First-principles data

Calculations on Li<sub>3</sub>BiBrCl<sub>5</sub> [P1] with DFT (PBEsol) yield a unit cell volume of 226.4 Å³ and a number of atoms in the cell of 10.

With MACE-MPA-0 (machine-learned potential), we obtain for Fe3Co [Pm-3m] a unit cell volume (Z = 1) of 47.06 Å³.

Calculations on BaCa<sub>2</sub>NBi [P4/mmm] with PBE+D4 yield a unit cell volume (5 atoms) of 138.7 Å³ and a volume per atom of 27.74 Å³.

With MACE-MPA-0 (machine-learned potential), we obtain for TaRuNiAl [P4mm] (remark: doubtful: it relaxed to a cell whose proportions differ from the given one's by over 8%) a unit cell volume (4 atoms) of 56.33 Å³ and a volume per atom of 14.08 Å³.

Calculations on Sc<sub>5</sub>FeSb<sub>3</sub> [P6<sub>3</sub>/mcm] with r2SCAN meta-GGA yield a unit cell volume of 382.3 Å³ and a number of formula units Z of 2.

Calculations on YAu<sub>2</sub>Si<sub>2</sub> [I4/mmm] with DFT (PBEsol) yield a unit cell volume (Z = 2) of 180.0 Å³.

Calculations on fluorite-type PtGa<sub>2</sub> with PW91 yield a unit cell volume (Z = 4) of 218.2 Å³.

With DFT (PBEsol), we obtain for Sc<sub>2</sub>GaAl<sub>3</sub> [R-3m] a unit cell volume (hexagonal axes) of 314.3 Å³ and a number of formula units Z of 3.

Calculations on w-BN with r²SCAN+rVV10 yield a unit cell volume (Z = 2) of 23.52 Å³.

With HSE06 hybrid DFT, we obtain for Mn3Ir2PdNi6 [Pmm2] (remark: doubtful) a unit cell volume (Z = 1) of 155.6 Å³ and a volume per atom of 12.97 Å³.

With HSE06 hybrid DFT, we obtain for Pd<sub>4</sub>Ge [P2/m] a unit cell volume of 78.93 Å³, a number of formula units Z of 1 and a volume per atom of 15.79 Å³.

Calculations on CaWO<sub>4</sub> [I4<sub>1</sub>/a] with r2SCAN meta-GGA yield a unit cell volume (Z = 4) of 311.7 Å³.